hybrid DFT (HSE06) run on Sn2Co4Mo3 (P-3m1, No. 164) (remark: doubtful) finished: cell volume V (9 atoms) = 131.2 Å³
DFT (r2SCAN) run on Mo2SbS2 (P21/m, No. 11) finished: cell volume V = 192.0 Å³, number of atoms in the cell = 10, volume per atom = 19.20 Å³
DFT (r2SCAN) run on Zn2SeS (R3m) finished: cell volume V (hexagonal axes, 12 atoms) = 253.6 Å³
Stillinger-Weber (force field) run on Cd2HgZnS4 (P3m1) finished: cell volume V (8 atoms) = 188.0 Å³
optB88-vdW run on Pd5GaP (P4/mmm) finished: cell volume V = 106.1 Å³, number of formula units Z = 1, volume per atom = 15.16 Å³
DFT (r2SCAN) run on AgPtLa (Pnma, No. 62) finished: cell volume V = 272.3 Å³, number of formula units Z = 4
vdW-DF-cx run on BiLaO3 (R-3, No. 148) finished: cell volume V (hexagonal axes) = 510.4 Å³, number of formula units Z = 6, volume per atom = 17.01 Å³
DFT-PBEsol run on Zr2Hf3B4N (R3m, No. 160) finished: cell volume V (hexagonal axes) = 402.9 Å³, number of atoms in the cell = 30
hybrid DFT (HSE06) run on Au3CsTe2 (R3m, No. 160) finished: cell volume V (hexagonal axes, Z = 3) = 778.0 Å³, volume per atom = 43.22 Å³
AM05 run on Ga2AlP3 (P63mc) finished: cell volume V = 243.3 Å³, number of atoms in the cell = 12
MACE-MPA-0 (machine-learned potential) run on Ge3TiO8 (Immm, No. 71) finished: cell volume V (24 atoms) = 239.1 Å³
hybrid DFT (HSE06) run on CuHf3 (P4/mmm, No. 123) finished: cell volume V = 79.64 Å³, number of atoms in the cell = 4, volume per atom = 19.91 Å³
DFT (r2SCAN) run on K2Ir2Pt2GaAs3 (C2) finished: cell volume V (20 atoms) = 438.6 Å³
r2SCAN+D4 run on I-copper(I) tetrathiomolybdate (I-42m, No. 121) finished: cell volume V (Z = 2) = 292.7 Å³
optB88-vdW run on Heusler GaTiCo2 finished: cell volume V (16 atoms) = 197.1 Å³, volume per atom = 12.32 Å³
DFT (LDA) run on NiSO (R3m, No. 160) finished: cell volume V (hexagonal axes, Z = 3) = 110.5 Å³
WC run on AuCuAgBr4 (I-4, No. 82) finished: cell volume V (Z = 2) = 366.1 Å³
rVV10 run on nitrogen (N) (P63/mmc, No. 194) (remark: doubtful: two programs disagree under rVV10) finished: cell volume V = 79.67 Å³, number of atoms in the cell = 4, volume per atom = 19.92 Å³
PBE+D3(BJ) run on WPCl (P-6m2, No. 187) finished: cell volume V (6 atoms) = 101.3 Å³, volume per atom = 16.88 Å³
DFT (r2SCAN) run on Zn2Hg2MgS5 (Imm2, No. 44) finished: cell volume V = 452.4 Å³, number of atoms in the cell = 20
DFT-PBEsol run on Sc2PtPdBi2 (R3m) finished: cell volume V (hexagonal axes) = 399.9 Å³, number of formula units Z = 3
DFT (r2SCAN) run on CsCaPO4 (I-4) finished: cell volume V (14 atoms) = 290.8 Å³, volume per atom = 20.77 Å³
DFT (r2SCAN) run on Sn12Ca3Sr (P4/mmm, No. 123) finished: cell volume V = 432.8 Å³, number of atoms in the cell = 16
DFT-PBEsol run on wurtzite boron phosphide finished: cell volume V (Z = 2) = 46.25 Å³
r2SCAN+rVV10 run on C6H14N4O6 (P21/c, No. 14) finished: cell volume V (60 atoms) = 496.2 Å³, volume per atom = 8.270 Å³
DFT (r2SCAN) run on Be3Co4P (Im-3m, No. 229) finished: cell volume V = 139.8 Å³, number of atoms in the cell = 16
rSCAN run on Zr2Sb2S (I4/mmm, No. 139) finished: cell volume V (Z = 2) = 377.4 Å³, volume per atom = 37.74 Å³
PET-MAD-S 1.6 (machine-learned potential) run on CdBaF4 (R-3m, No. 166) finished: cell volume V (hexagonal axes) = 292.0 Å³, number of formula units Z = 3
DFT (r2SCAN) run on In4CdMgO8 (F-43m, No. 216) finished: cell volume V = 748.8 Å³, number of formula units Z = 4
DFT (r2SCAN) run on CoV2Se4 (C2/m) finished: cell volume V (Z = 2) = 235.3 Å³
LAK run on AgAuCa2 (P4/mmm, No. 123) finished: cell volume V = 102.8 Å³, number of formula units Z = 1
rigid-ion Morse (force field) run on Ti3Sr4O10 (I4/mmm, No. 139) finished: cell volume V (Z = 2) = 435.9 Å³